DFT results

When B_Si in Zr16.67Si16.67O66.67 glass (at.%) (averaged over sites) is calculated with DFT-HSE06 (remark: this method missed its lab check; a learned potential made the glass; only 1 of 6 sites gave a value), the vertical charge transition level above the VBM, charge -1 to 0 is 0.06 eV and the EC − Et, vertical transition -1 → 0 is 5.55 eV.

When Au on Ti's site in amorphous TiO2 (mean over sites) is calculated with DFT-HSE06 (remark: this method missed its lab check; a learned potential made the glass), the vertical charge transition level above the VBM, charge -2 to -1 is 1.59 eV, the EC − Et, vertical transition -2 → -1 is 2.65 eV, the vertical charge transition level above the VBM, charge -2 to -3 is 3.99 eV, the EC − Et, vertical transition -2 → -3 is 0.25 eV, the vertical charge transition level above the VBM, charge -3 to -2 is 1.04 eV and the EC − Et, vertical transition -3 → -2 is 3.21 eV.

We ran DFT-HSE06 on C on Si's site in amorphous SiO2 (mean over sites) (remark: this method missed its lab check; a learned potential made the glass; HSE06 spreads holes too much in silica; often inside a band) and found that its vertical charge transition level above the VBM, charge -1 to -2 is 9.06 eV and its EC − Et, vertical transition -1 → -2 is -1.56 eV.

We ran DFT-HSE06 on Cl_O in Si40N40O20 glass (at.%) (averaged over sites) (remark: this method missed its lab check in oxides; a learned potential made the glass; only 1 of 6 sites gave a value) and found that its vertical charge transition level above the VBM, charge +1 to 0 is 4.86 eV, its EC − Et, vertical transition +1 → 0 is 0.27 eV, its vertical charge transition level above the VBM, charge -1 to 0 is 0.69 eV and its EC − Et, vertical transition -1 → 0 is 3.93 eV.